Computed values

| Compound | Space group | Functional | Result |
|---|---|---|---|
| YSnTe<sub>3</sub> | C2/m, No. 12 | r2SCAN+rVV10 | elastic shear modulus 11.5 GPa; modulus of elasticity 31.2 GPa; lateral contraction ratio ν 0.36; density 5.91 g/cc; bulk modulus of elasticity 36.3 GPa; universal anisotropy 7.5 |
| Lu<sub>2</sub>CoAl<sub>3</sub> | P6<sub>3</sub>/mmc, No. 194 | r2SCAN | elastic shear modulus 73 GPa; modulus of elasticity 175 GPa |
| Sc<sub>6</sub>Rh<sub>7</sub>Al<sub>16</sub> | Fm-3m, No. 225 | r2SCAN | elastic shear modulus 75.8 GPa; modulus of elasticity 192 GPa; lateral contraction ratio ν 0.27; density 5.08 g/cc; bulk modulus of elasticity 139 GPa; universal anisotropy 0.37 |
| Mg2Mn(CN2)3 | C2/m | r2SCAN | elastic shear modulus 32 GPa; modulus of elasticity 87 GPa |
| K<sub>4</sub>TlCl<sub>5</sub> | I4/m, No. 87 | r2SCAN+rVV10 | elastic shear modulus 10.0 GPa; modulus of elasticity 26.0 GPa; lateral contraction ratio ν 0.30; density 2.91 g/cc; bulk modulus of elasticity 21.7 GPa; universal anisotropy 3.3 |
| CaAlAsO4 | Ccc2 | r2SCAN | elastic shear modulus 32 GPa; modulus of elasticity 84 GPa |
| Ta<sub>4</sub>WSb<sub>3</sub>As | Cm, No. 8 | r2SCAN+rVV10 | elastic shear modulus 71 GPa; modulus of elasticity 177 GPa |
| La<sub>2</sub>Rh<sub>2</sub>Ga | C2/c, No. 15 | r2SCAN | elastic shear modulus 18.4 GPa; modulus of elasticity 51.7 GPa; lateral contraction ratio ν 0.40; density 8.34 g/cc; bulk modulus of elasticity 89.7 GPa; universal anisotropy 2.0 |
| BaSr2GaO4F | I4/mcm | r2SCAN | elastic shear modulus 58.4 GPa; modulus of elasticity 146 GPa; lateral contraction ratio ν 0.25; density 5.67 g/cc; bulk modulus of elasticity 95.8 GPa; universal anisotropy 0.06 |
| Sc2Ag3Au | P4mm | r2SCAN | elastic shear modulus 43.7 GPa; modulus of elasticity 115 GPa; lateral contraction ratio ν 0.32; density 9.14 g/cc; bulk modulus of elasticity 105 GPa; universal anisotropy 1.9 |
| Zr<sub>2</sub>ZnAl<sub>3</sub> | R-3m, No. 166 | r2SCAN | elastic shear modulus 102 GPa; modulus of elasticity 239 GPa; lateral contraction ratio ν 0.17; density 5.27 g/cc; bulk modulus of elasticity 121 GPa; universal anisotropy 0.02 |
| Nb<sub>2</sub>RhGa<sub>3</sub> | P6<sub>3</sub>/mmc, No. 194 | r2SCAN | elastic shear modulus 90.2 GPa; modulus of elasticity 232 GPa; lateral contraction ratio ν 0.29; density 9.05 g/cc; bulk modulus of elasticity 183 GPa; universal anisotropy 0.06 |
| La<sub>2</sub>CoS | Cmcm, No. 63 | r2SCAN+rVV10 | elastic shear modulus 30.8 GPa; modulus of elasticity 79.0 GPa; lateral contraction ratio ν 0.28; density 5.99 g/cc; bulk modulus of elasticity 58.4 GPa; universal anisotropy 0.89 |
| Ba<sub>3</sub>In<sub>2</sub>O<sub>5</sub>Se | P4/mmm, No. 123 | r2SCAN | elastic shear modulus 38.0 GPa; modulus of elasticity 98.5 GPa; lateral contraction ratio ν 0.30; density 6.37 g/cc; bulk modulus of elasticity 75.7 GPa; universal anisotropy 0.67 |
| CoMnO<sub>4</sub> | C2/m, No. 12 | r2SCAN+U+rVV10 | elastic shear modulus 45.9 GPa; modulus of elasticity 115 GPa; lateral contraction ratio ν 0.25; density 4.83 g/cc; bulk modulus of elasticity 42.8 GPa; universal anisotropy 13 |
| C<sub>18</sub>H<sub>16</sub>N<sub>14</sub>O<sub>2</sub>Zn | P-1, No. 2 | r2SCAN+rVV10 | elastic shear modulus 10.0 GPa; modulus of elasticity 26.9 GPa; lateral contraction ratio ν 0.35; density 1.87 g/cc; bulk modulus of elasticity 22.0 GPa; universal anisotropy 9.2 |